Simulation summary

1. tetragonal Nb4CoGe in P4/mcc, No. 124: r2SCAN meta-GGA unit cell volume (Z = 2) 195.8 Å³
2. rhombohedral CdZn3Te4 in R3m, No. 160: AM05 unit cell volume (hexagonal axes) 714.4 Å³, number of formula units Z 3